Simulation summary

| crystal | symmetry | theory | result |
|---|---|---|---|
| Hf2TaRu | P4/mmm | r²SCAN | cell volume V (4 atoms) 73.52 Å³ |
| orthorhombic La-Pt-Cu compound La2PtCu | Amm2 | PBEsol | cell volume V (Z = 2) 193.8 Å³; volume per atom 24.22 Å³ |
| tetragonal MgNiSi (magnesium nickel silicide) | P4/nmm | r²SCAN | cell volume V (6 atoms) 88.92 Å³; volume per atom 14.82 Å³ |
| tetragonal UIrSi3 (uranium iridium silicide) | I4mm | PET-OMat-S (machine-learned potential) | cell volume V 170.4 Å³; number of atoms in the cell 10 |
| orthorhombic TiMnCo2H (titanium manganese cobalt hydride) | Immm | r²SCAN | cell volume V 106.5 Å³; number of formula units Z 2 |
| hexagonal Ru-Co compound Ru7Co | P-6m2 | r²SCAN | cell volume V 106.1 Å³; number of formula units Z 1; volume per atom 13.27 Å³ |
| monoclinic Mg4Mn5(AsO4)6 | C2 | r2SCAN+U | cell volume V (Z = 2) 924.3 Å³; volume per atom 11.85 Å³ |
| Cd4SnTe5 | I4/mmm | MACE-MPA-0 (machine-learned potential) | cell volume V 592.9 Å³; number of formula units Z 2 |
| rhombohedral Zn3Hg2Te5 (zinc mercury telluride) | R3m | PBEsol | cell volume V (hexagonal axes, 30 atoms) 913.5 Å³; volume per atom 30.45 Å³ |
| monoclinic RbSr3Cu11AuO16 | Cm | HSE06 | cell volume V 920.3 Å³; number of atoms in the cell 64 |
| monoclinic Bi2ZrSnS6 (bismuth zirconium tin sulfide) | P21/m | r2SCAN+rVV10 | cell volume V (20 atoms) 472.0 Å³; volume per atom 23.60 Å³ |
| monoclinic CrRh2Te4 (chromium rhodium telluride) | C2/m | SevenNet-0 (machine-learned potential) | cell volume V 330.6 Å³; number of atoms in the cell 14 |
| tetragonal In3GaSb4 (indium gallium antimonide) | I-42m | r2SCAN+rVV10 | cell volume V 528.0 Å³; number of atoms in the cell 16 |
| hexagonal Y3PdZn3Ge2 (yttrium palladium zinc germanide) | P-62m | PBEsol | cell volume V (Z = 1) 170.7 Å³; volume per atom 18.96 Å³ |
| monoclinic HgCrO(PO4) | C2/c | r2SCAN+U | cell volume V (Z = 4) 376.6 Å³ |
| β-diarsenic tritelluride | - | r2SCAN+D4 | cell volume V (hexagonal axes, Z = 3) 427.0 Å³; volume per atom 28.47 Å³ |